Calculated properties

SnSe2 on WSe2 was studied in r2SCAN+rVV10 with HSE06 band edges, where its CBM of SnSe$_{2}$ relative to WSe$_{2}$ equals -1.494 eV.
a vertical BN/ZrNCl heterostructure of monolayers was studied in r2SCAN+rVV10 with HSE06 band edges, where its CBM of BN relative to ZrNCl equals 3.52 eV.
Within r2SCAN+rVV10 with HSE06 band edges, a vertical PtSSe/HfS$_{2}$ heterostructure of monolayers is found to have a CBM of PtSSe relative to HfS$_{2}$ of 0.924 eV.
BN on MoO3 was studied in r2SCAN+rVV10 with HSE06 band edges (remark: unreliable, as it has next to no gap), where its CBM of BN relative to MoO$_{3}$ equals 4.48 eV.
a vertical BN/InSe heterostructure of monolayers was studied in r2SCAN+rVV10 with HSE06 band edges, where its CBM of BN relative to InSe equals 3.02 eV.
Within r2SCAN+rVV10 with HSE06 band edges, MoO3 on BiOI (remark: unreliable, as it has next to no gap) is found to have a CBM of MoO$_{3}$ relative to BiOI of -1.28 eV.
a vertical PtTeSe/HfSe$_{2}$ heterostructure of monolayers was studied in r2SCAN+rVV10 with HSE06 band edges, where its CBM of PtTeSe relative to HfSe$_{2}$ equals 0.222 eV.
Within r2SCAN+rVV10 with HSE06 band edges, a vertical SrFI/HfSe$_{3}$ heterostructure of monolayers is found to have a CBM of SrFI relative to HfSe$_{3}$ of 2.84 eV.
Within r2SCAN+rVV10 with HSE06 band edges, a vertical MoTeS/MoSi$_{2}$N$_{4}$ heterostructure of monolayers is found to have a CBM of MoTeS relative to MoSi$_{2}$N$_{4}$ of -1.155 eV.
Within r2SCAN+rVV10 with HSE06 band edges, a vertical Mo$_{x}$W$_{1-x}$Te$_{2}$ (x = 0.75)/WTeS heterostructure of monolayers is found to have a CBM of Mo$_{0.75}$W$_{0.25}$Te$_{2}$ relative to WTeS of 0.624 eV.
PtSeTe on SnS2 was studied in r2SCAN+rVV10 with HSE06 band edges (remark: unreliable, as it has next to no gap), where its CBM of PtSeTe relative to SnS$_{2}$ equals 0.949 eV.
a vertical ZrSSe/HfSe$_{2}$ heterostructure of monolayers was studied in r2SCAN+rVV10 with HSE06 band edges, where its CBM of ZrSSe relative to HfSe$_{2}$ equals -0.189 eV.
Within r2SCAN+rVV10 with HSE06 band edges, a vertical ZnPS$_{3}$/GaGeTe heterostructure of monolayers is found to have a CBM of ZnPS$_{3}$ relative to GaGeTe of 0.371 eV.
a vertical TeO$_{2}$/HfNBr heterostructure of monolayers was studied in r2SCAN+rVV10 with HSE06 band edges, where its CBM of TeO$_{2}$ relative to HfNBr equals 1.069 eV.
Within r2SCAN+rVV10 with HSE06 band edges, HfSe3 on SnSe2 is found to have a CBM of HfSe$_{3}$ relative to SnSe$_{2}$ of 0.367 eV.
Within r2SCAN+rVV10 with HSE06 band edges, a vertical Sb$_{2}$Te$_{2}$Se/In2Se3-tet heterostructure of monolayers is found to have a CBM of Sb$_{2}$Te$_{2}$Se relative to In$_{2}$Se$_{3}$-tet of -0.547 eV.
MoTeSe on Mo0.75W0.25Se2 was studied in r2SCAN+rVV10 with HSE06 band edges, where its CBM of MoTeSe relative to Mo$_{0.75}$W$_{0.25}$Se$_{2}$ equals -0.407 eV.
Within r2SCAN+rVV10 with HSE06 band edges, a vertical PtSSe/WTeSe heterostructure of monolayers is found to have a CBM of PtSSe relative to WTeSe of 0.00719 eV.
a vertical CdCl$_{2}$/SbI$_{3}$ heterostructure of monolayers was studied in r2SCAN+rVV10 with HSE06 band edges, where its CBM of CdCl$_{2}$ relative to SbI$_{3}$ equals 0.483 eV.
MoTeSe on MoSe2 was studied in r2SCAN+rVV10 with HSE06 band edges, where its CBM of MoTeSe relative to MoSe$_{2}$ equals -0.333 eV.
CdBr2 on arsenene was studied in r2SCAN+rVV10 with HSE06 band edges, where its CBM of CdBr$_{2}$ relative to arsenene equals 0.0282 eV.